crystal & space group & case & method & remark & calculated VBM–CBM gap [eV] \\
\hline
Tl₂Rh₂PuO₆ (thallium rhodium plutonium oxide) & C2/m & - & HSE06 & - & 1.44 \\
Sc₅Ga₃N₈ (scandium gallium nitride) & Immm & - & HSE06 & - & 1.79 \\
LiLaGeO₄ & Pbcn & - & HSE06 & - & 6.22 \\
Na3Ag3HgCl8 & R-3m & - & HSE06 & - & 3.42 \\
YIrH6 & R-3m & - & r2SCAN & - & 2.33 \\
Ga₂Al₃Sb₅ (gallium aluminum antimonide) & R3m & at 4 GPa & AM05 & - & 0.79 \\
InGa2N2As & Imm2 & -1.5% biaxial strain in the (001) plane & r2SCAN+D4 & - & 0.00 \\
Ru-Ga-Al compound RuGa₂Al & P4₂/mnm & - & HSE06 & - & 0.55 \\
Mn(H2PO4)2·4H2O & P-1 & - & HSE06 & - & 5.49 \\
Zr2TiCu & P4/mmm & (110) surface, 6.5 Å film & r2SCAN+D3(BJ)-ATM & - & 0.00 \\
Fe7O8(OH)4 & Cm & - & r2SCAN+U+rVV10 & - & 0.84 \\
RbPd₂Te₃ (rubidium palladium telluride) & R3̄m & - & r2SCAN+rVV10 & - & 0.32 \\
SrCuSbS3 & P21/m & - & HSE06 & - & 1.75 \\
Ni₂GeSi & P2₁ & - & HSE06 & - & 0.00 \\
magnesium aluminum oxide & P4₁22 & - & HSE06 & - & 7.09 \\
PtSiS & Pbca & - & r2SCAN & - & 1.39 \\
KNa₂AsO₄ & I4̄2m & - & DD-r2SCANH with spin-orbit coupling & - & 8.07 \\
C₂₈H₄₀O₂ & P1̄ & - & HSE06 & - & 1.98 \\
V₂PdPtGe₂ (vanadium palladium platinum germanide) & Pmc2₁ & - & PBEsol & not the ground state & 0.00 \\
NiPtO₃ (nickel platinum oxide) & R3̄ & - & HSE06 & - & 3.53 \\
Ti5Si & R32 & - & vdW-DF2 & - & 0.00 \\
InAl₂B₂As₅ & P1 & P1 order with 50% unlike pairs & HSE06 & - & 1.09 \\
cubic CaNbO₃ & - & - & LDA (VWN) & - & 0.00 \\
CaLaMgTaO6 & P21 & - & r2SCANh & - & 5.79 \\